Computed values

Formula	Symmetry	Functional	Total energy with respect to the R32 structure [meV atom⁻¹]
Ag3CuSe2	#166	PET-OMAD-S (machine-learned potential)	164.6